When CaCd2 (P6/mmm, No. 191) is calculated with SevenNet-l3i5 (machine-learned potential), the unit-cell volume (Z = 1) is 79.35 Å³.
We ran DFT-r2SCAN on AlSbO4 (I41md) and found that its unit-cell volume (Z = 4) is 245.3 Å³.
When BiMoS3 (P2_1, No. 4) is calculated with r²SCAN+rVV10, the unit-cell volume (20 atoms) is 453.8 Å³.
When CoInIrS4 (Cm, No. 8) is calculated with r²SCAN+rVV10, the unit-cell volume is 519.4 Å³ and the number of atoms in the cell is 28.
We ran DFT-r2SCAN on AcZn2VN4 (I-42m, No. 121) and found that its unit-cell volume (Z = 2) is 211.8 Å³.
When MnTl12 (Im-3, No. 204) is calculated with SevenNet-l3i5 (machine-learned potential), the unit-cell volume (Z = 2) is 794.6 Å³.
We ran rVV10 on NaTaOCl4 (C2, No. 5) and found that its unit-cell volume (Z = 2) is 315.7 Å³ and its volume per atom is 22.55 Å³.
We ran DFT-PBEsol on Cd4S2SeTe (Cm, No. 8) and found that its unit-cell volume is 445.3 Å³ and its number of atoms in the cell is 16.
When Ge2SiC (R3m, No. 160) is calculated with DFT-PBE, the unit-cell volume (hexagonal axes) is 195.9 Å³ and the number of atoms in the cell is 12.
When WSTe (R3m, No. 160) is calculated with PET-MAD-S 1.6+D3(BJ) (machine-learned potential), the unit-cell volume (hexagonal axes, 9 atoms) is 191.4 Å³.
We ran DFT-r2SCAN on Fe(OH)2F (Cc) and found that its unit-cell volume (24 atoms) is 213.6 Å³.
When BaB2SiSe6 (P1, No. 1) is calculated with PET-MAD-S 1.6 (machine-learned potential), the unit-cell volume is 227.7 Å³, the number of atoms in the cell is 10 and the volume per atom is 22.77 Å³.